DFT results

Within r2SCAN+rVV10, rhombohedral TlLaO2 (R-3m) is found to have a cell volume V (hexagonal axes) of 227.6 Å³ and a number of formula units Z of 3.
orthorhombic Ta2NbAsN2 (Amm2) was studied in LDA, where its cell volume V equals 150.9 Å³ and its number of formula units Z equals 2.
Within r²SCAN, tetragonal BeCdSi2P4 (I-4) is found to have a cell volume V (Z = 2) of 302.4 Å³.
Within PBEsol, trigonal CoPdNi2In (P3m1) is found to have a cell volume V of 71.28 Å³ and a number of formula units Z of 1.
Within r²SCAN, orthorhombic Mg8PdAu2 (Immm) is found to have a cell volume V (Z = 2) of 419.2 Å³.
Within PBE, RuPtCu2Al8 (C2) is found to have a cell volume V (24 atoms) of 372.2 Å³.
Within PET-OMat-S (machine-learned potential), monoclinic Cs3GaAs2 (C2/c) is found to have a cell volume V (Z = 4) of 1133 Å³ and a volume per atom of 47.20 Å³.
monoclinic Ru5Ir (Cm) was studied in r²SCAN, where its cell volume V (Z = 2) equals 163.2 Å³ and its volume per atom equals 13.60 Å³.
K4Nb2O7 (C2/m) was studied in r²SCAN, where its cell volume V (Z = 2) equals 506.5 Å³.
Within r²SCAN, InGa2P2Sb (Cm) is found to have a cell volume V (12 atoms) of 295.6 Å³.
Within r²SCAN, orthorhombic Na2TlInCl4 (Imma) is found to have a cell volume V of 867.4 Å³ and a number of atoms in the cell of 32.
Within r2SCAN+rVV10, orthorhombic K2Mn3O4 (Ibam) is found to have a cell volume V of 517.7 Å³, a number of atoms in the cell of 36 and a volume per atom of 14.38 Å³.
B19 MoRh was studied in PBEsol, where its cell volume V (Z = 2) equals 56.99 Å³.
Within SevenNet-l3i5 (machine-learned potential), hexagonal LuPdPb (P-62m) is found to have a cell volume V of 200.8 Å³ and a number of atoms in the cell of 9.
Within rVV10, tetragonal Ta2AuMg (P4/mmm) is found to have a cell volume V (Z = 1) of 74.36 Å³.
MgCdSi2As4 (I-4) was studied in r²SCAN, where its cell volume V equals 378.4 Å³ and its number of formula units Z equals 2.
Within MACE-MPA-0+D3(BJ) (machine-learned potential), triclinic AlGa4NP4 (P1) is found to have a cell volume V (Z = 1) of 179.5 Å³.
Sr3SeTe2 (P-6m2) was studied in PBEsol+D3(BJ), where its cell volume V (6 atoms) equals 196.4 Å³.
Within PET-OMat-S (machine-learned potential), rhombohedral In2Sb2Al3As7 (R3m) is found to have a cell volume V (hexagonal axes) of 1191 Å³ and a number of formula units Z of 3.
cubic Al4As3N (Pm-3m) was studied in LDA, where its cell volume V equals 125.6 Å³, its number of formula units Z equals 1 and its volume per atom equals 15.69 Å³.
monoclinic C (C2/m) was studied in BEEF-vdW, where its cell volume V (12 atoms) equals 73.58 Å³ and its volume per atom equals 6.131 Å³.
Within r2SCAN+U+rVV10, triclinic FeTiSnO6 (P-1) is found to have a cell volume V (72 atoms) of 832.3 Å³.
Within r²SCAN, cubic TaRe24Ga4 (I-43m) is found to have a cell volume V of 875.2 Å³ and a number of atoms in the cell of 58.
Within r²SCAN, monoclinic Ba6PtIn2 (P2_1/c) is found to have a cell volume V of 858.6 Å³ and a number of atoms in the cell of 18.